A Zn-on-Sc substitution in scandium(III) sulfide in C2/m (on the 4g position, fractional coordinates 0, 0.33, 0) was studied in r2SCAN with HSE06 band edges (remark: further charges may be stable), where its (+/-) defect level above the top of the valence band equals 0.29 eV and its (+/-) defect level below the bottom of the conduction band equals 1.62 eV.
Within r2SCAN with HSE06 band edges, an Ag-on-In antisite defect in orthorhombic silver indium sulfide is found to have a (-/2-) defect level above the top of the valence band of 1.34 eV and a (-/2-) defect level below the bottom of the conduction band of 0.26 eV.